DFT results

| Crystal | Symmetry | Method | Result |
|---|---|---|---|
| Na2Au | I4/mcm, No. 140 | r²SCAN, harmonic, at constant volume | harmonic heat capacity at 298 K by r2SCAN 72.6 J/(mol K) |
| HfTa3Nb2Au2 | I4mm | PBEsol+DMFT | electronic heat capacity coefficient γ 16.544 mJ/(mol K²) |